Simulation summary

Within HSE06, the boron-vacancy pair (B_Be–Va_O) in alpha-BeO (remark: B_Be–v_O(-3) can rearrange into a lower defect; B_Be–v_O can rearrange into a lower defect) is found to have a net spin moment at charge -3 of 0 μB. C on O's site next to Ti on Ga's site in beta-Ga2O3 (C2/m) was studied in HSE06, where its net spin moment at charge +3 equals 0 μB, its net spin moment at charge +1 equals 0 μB and its net spin moment at charge -1 equals 0 μB. Ge on Ga's site next to interstitial F in wurtzite GaN (P63mc) was studied in HSE06, where its net spin moment at charge +2 equals 0 μB and its net spin moment at charge 0 equals 0 μB. Within HSE06, a vacancy of O next to a vacancy of Sn in rutile SnO2 (P42/mnm) (remark: v_O–v_Sn(+2) can rearrange into a lower defect; the host may rearrange around v_O–v_Sn(+2); a lower state of v_O–v_Sn(+2) may be missing; v_O–v_Sn can rearrange into a lower defect) is found to have a net spin moment at charge +2 of 2 μB.